First-principles data

crystal; space group; functional; result
monoclinic gallium(III) sulfide; -; HSEsol; "cell volume (20 atoms) 426.4 Å³; volume per atom 21.32 Å³"
orthorhombic Si3Ge5; Amm2, orthorhombic; r2SCAN; "cell volume 347.2 Å³; number of formula units Z 2"
WTiS4; Imma; PET-MAD-S 1.6 (machine-learned potential); cell volume (Z = 4) 445.3 Å³
K3WS4; I-43m; r2SCAN+SOC; cell volume (16 atoms) 455.8 Å³
tetragonal Pb4STe3; P4/mmm, tetragonal; GFN1-xTB (tight binding); "cell volume 228.6 Å³; number of atoms in the cell 8"
trigonal Zr3S2Se2Te2; P-3m1, trigonal; BEEF-vdW; "cell volume (Z = 1) 255.7 Å³; volume per atom 28.41 Å³"
Li2ZnBr4; P-42m; r2SCAN+D3(BJ); "cell volume (7 atoms) 183.9 Å³; volume per atom 26.27 Å³"
monoclinic LaAcK2Se4; P2/m, monoclinic; PBEsol; cell volume (Z = 1) 259.3 Å³